Calculated properties

Calculations on substitutional arsenic on the phosphorus site (AsP) in BaP₁₀ (#36) (site 4a at 0 0.19 0.58, in the growth that favours it most) with r2SCAN with HSE06 band edges yield a ΔEf(q = +1) with the Fermi energy at the VBM of 0.12 eV and a ΔEf(q = 0) with the Fermi energy at the VBM of -0.08 eV.